crystal; symmetry; case; theory; result; experiment
MgHgCd2; I4/mmm, tetragonal; -; DFT (r2SCAN); "density 8.69 g/cm³; cohesive energy 1.14 eV/atom; states at Fermi level 0.319 per eV per atom"; -
Nb2Te3; C2/m, monoclinic; -; r2SCAN+rVV10; "density 7.62 g/cm³; energy above competing phases 19 meV/atom; cohesive energy 4.75 eV/atom; states at Fermi level 0.41 per eV per atom"; -
CuNiF6; R-3, rhombohedral; -; DFT (r2SCAN); "density 4.52 g/cm³; cohesive energy 3.52 eV/atom; states at Fermi level 0.33 per eV per atom"; -
K2NaLiO2; Ibam, orthorhombic; -; DFT (r2SCAN); "density 2.66 g/cm³; energy above competing phases 32 meV/atom; cohesive energy 3.06 eV/atom"; -
Li7Rh2Ga; Imma, orthorhombic; -; DFT (PBE); "density 3.70 g/cm³; energy above competing phases 19 meV/atom; cohesive energy 2.74 eV/atom; states at Fermi level 0.41 per eV per atom"; -
vanadium oxyhydroxide (VO(OH)); Pnma, orthorhombic; -; DFT (r2SCAN); "density 3.99 g/cm³; energy above competing phases -15 meV/atom; cohesive energy 5.24 eV/atom"; density 4 g/cm³ (montroseite)
La2MgVO6; R-3, rhombohedral; -; r2SCAN+U; "density 6.26 g/cm³; energy above competing phases -25 meV/atom"; -
PrNi3Ge2; P6/mmm, hexagonal; -; DFT (PBE); "density 8.03 g/cm³; energy above competing phases 100 meV/atom; states at Fermi level 1.10 per eV per atom"; -
Hf3S4; Pm-3m, cubic; -; DFT (r2SCAN); "density 8.28 g/cm³; cohesive energy 5.95 eV/atom; states at Fermi level 0.457 per eV per atom"; -
Sc3Re2Ga3; P63/mcm, hexagonal; -; DFT (PBE); "density 8.52 g/cm³; energy above competing phases 98 meV/atom; cohesive energy 4.90 eV/atom; states at Fermi level 0.58 per eV per atom"; -
VMnSb2; P-3m1, trigonal; -; r2SCAN+rVV10; "density 6.94 g/cm³; energy above competing phases 47 meV/atom; cohesive energy 3.71 eV/atom; states at Fermi level 0.53 per eV per atom"; -
Rb2AgRhI6; C2/m, monoclinic; nonmagnetic calculation; r2SCAN+rVV10; "density 5.12 g/cm³; cohesive energy 2.78 eV/atom"; -
Ag2CdFe2Se5; Cmc21; -; DFT (r2SCAN); "density 5.55 g/cm³; energy above competing phases 25 meV/atom; cohesive energy 3.26 eV/atom"; -
L21 Co2CrSi; -; -; DFT (PBE); "density 7.35 g/cm³; energy above competing phases 25 meV/atom; cohesive energy 4.99 eV/atom; states at Fermi level 0.62 per eV per atom"; -
cesium iodate (CsIO3); Pmn21, orthorhombic; -; DFT (r2SCAN); "density 4.96 g/cm³; cohesive energy 3.11 eV/atom"; CsIO3 (phase not stated): density 4.85 g/cm³ (298 K)
LuOs2Si2; I4/mmm, tetragonal; -; DFT (PBEsol); "density 12.65 g/cm³; states at Fermi level 0.54 per eV per atom"; -
NaLiB2O4; P21/c, monoclinic; -; DFT (r2SCAN); "density 2.45 g/cm³; energy above competing phases 29 meV/atom; cohesive energy 5.77 eV/atom"; -
CaPaRu2; Fm-3m, cubic; -; DFT (r2SCAN); "density 10.21 g/cm³; cohesive energy 5.45 eV/atom; states at Fermi level 0.55 per eV per atom"; -
LiUO2(BO3); P1, triclinic; -; r2SCAN+rVV10; "density 5.93 g/cm³; energy above competing phases 32 meV/atom; cohesive energy 6.42 eV/atom"; -
KCu8Se8; I4/mmm, tetragonal; -; r2SCAN+rVV10; "density 5.90 g/cm³; cohesive energy 3.54 eV/atom; states at Fermi level 0.64 per eV per atom"; -
CaCrC2; P63/mmc, hexagonal; -; DFT (PBE); "density 4.05 g/cm³; energy above competing phases 60 meV/atom; cohesive energy 5.44 eV/atom; states at Fermi level 0.24 per eV per atom"; -
K2OsTaO6; P4/mmm; -; DFT (r2SCAN); "density 7.39 g/cm³; cohesive energy 5.67 eV/atom"; -
BaPr2NiO5; Immm; -; r2SCAN+U; "density 6.78 g/cm³; energy above competing phases -20 meV/atom"; -
SrCu2GeS4; I222, orthorhombic; -; DFT (r2SCAN); "density 4.10 g/cm³; energy above competing phases 50 meV/atom; cohesive energy 4.05 eV/atom"; SrCu2GeS4 (trigonal): density 4 g/cm³ (experimental density)